Computed values

Calculations on Cs₄Na₂Li₂TeSe₃ (Fmm2, orthorhombic) (at p = 1.5 GPa) with PBEsol yield a lowest optical phonon at the zone centre (negative if imaginary) of 47.54 cm⁻¹. Calculations on Au₁₄GeSb (Amm2, orthorhombic) with r2SCAN yield a mean Bader charge (Au) of -0.07 e, a mean Bader charge (Ge) of 0.38 e and a mean Bader charge (Sb) of 0.56 e. With r2SCAN+rVV10, we obtain for the (111) face of Ag₂CdSnSeS₃ (Cm, monoclinic) (outermost layer Ag, subsurface S, from the bulk band edges) a surface ionization energy of 5.78 eV. With r2SCAN, we obtain for CaMg₉Ni₃ (C2/m, monoclinic) a mean Bader basin volume (Ca) of 15.8 Å³, a mean Bader basin volume (Mg) of 10.4 Å³ and a mean Bader basin volume (Ni) of 46.7 Å³. With GW (G0W0 from r2SCAN), we obtain for Ga₈Se₅S₃ (P3m1, trigonal) (at p = 2 GPa) a calculated smallest direct gap of 2.320 eV. Calculations on langasite-type Ca₃Al₃NbSi₂O₁₄ (calculated at 300 K) with r2SCAN yield a median free path (heat carriers) of 1.7 nm, a median speed (heat carriers) of 2.1 km/s and a median lifetime (heat carriers) of 0.89 ps. With r2SCAN with spin–orbit coupling, we obtain for CrCoZn₂ (P4mm, tetragonal) an orbital moments (spins along c, Co) of 0.054 μB and an orbital moments (spins along [1 −1 0], Co) of 0.058 μB. With r2SCAN, we obtain for a neutral oxygen vacancy defect in Ti₈C₄NO₃ (R-3m, rhombohedral) (relative to the pure elements, supercell of 32 atoms) a defect formation energy of 4.98 eV. Calculations on the Te 3d XPS peak of Te₂SO₇ (Pmn2₁, orthorhombic) (reference: NiTe2, in space group 164) with r2SCAN yield a binding energy from the valence band top of 575.50 eV, a binding energy shift of 2.88 eV, an initial state part of the shift of 0.78 eV and a screening part of the shift of 2.10 eV. Calculations on Zr₃NiRh₂ (Cmmm, orthorhombic) with r2SCAN yield an interband ε2 (0.5 eV) of 68, an interband ε2 (0.75 eV) of 39, an interband ε2 (1 eV) of 26, an interband ε2 (1.25 eV) of 22, an interband ε2 (1.5 eV) of 17 and an interband ε2 (2 eV) of 10. With r2SCAN, we obtain for La₂CuSiN₄ (P1, triclinic) a net moment of 0.00 μB per atom. With r2SCAN, we obtain for Sc2RuGa3 (P63/mmc) a states at the Fermi level per eV per atom of its element (Sc 3d) of 0.94, a states at the Fermi level per eV per atom of its element (Ru 4d) of 0.58, a states at the Fermi level per eV per atom of its element (Ga 4s) of 0.029 and a states at the Fermi level per eV per atom of its element (Ga 4p) of 0.26. Calculations on MnSbSe₂Br (Pnma, orthorhombic) with r2SCAN+rVV10 yield a hole mass (along b) of 1.0 m_e, a hole mass (along c) of 1.5 m_e and a hole mass (along a) of 2.8 m_e. Calculations on Pnma Sb2S3(100) on P4/nmm WO3(001) with r2SCAN+rVV10 yield a work of separation of 0.181 J/m², a shortest distance across of 2.76 Å and an interface dipole of -1.17 eV. Calculations on Cs2PaOCl5 (I4mm) with r2SCAN+rVV10 yield a density of 4.07 g/cm³. Calculations on hexagonal Sc3In (P63/mmc) with LDA yield an energy of formation of -0.35 eV per atom.